First-principles data

formula, space group, system, method, remark, result
Al₂Au₂Ni₃, R-3m, -, DFT-r2SCAN, -, K0 156 GPa
AgLaO₂, P6₃/mmc, -, "r2SCAN, Reuss's bound at 300 K", -, "BR (300 K, r2SCAN) 96.5 GPa"
C₁₆H₃₆Ag₂N₄O₅ (20-1), C2, "H-terminated, with H and CH₅N beneath, from the bulk band edges", DFT-HSE06, -, surface electron affinity χ 0.05 eV
Na2Li(NH2)3, P42/m, "Li on Na's site, site 2a at 0 0 0, in equilibrium with the phases into which the crystal would decompose", r2SCAN with HSE06 band edges, further charges may be stable, E_form at the VBM (q = 0) 0.38 eV
defect chalcopyrite Al₂HgTe₄, -, -, r2SCAN+rVV10, -, elastic tensor component C16 0.3 GPa
ZrPtCuIn, P42/mmc, -, DFT-r2SCAN, -, density ρ 11.10 g/cc; mean NN distance 2.827 Å; unit-cell parameter a 4.543 Å; unit-cell edge length c 6.733 Å; average nearest-neighbor distance around Pt (CN = 8) 2.827 Å
Ge₁₃Ir₄Pr₃, Pm-3n, -, DFT-r2SCAN, -, volume per atom 18.9 A^3/atom
BaPt2, Fd-3m, -, PBEsol with spin–orbit coupling, -, phonon energy ħω below which 50% of the resistivity ρ(77 K) arises 10 meV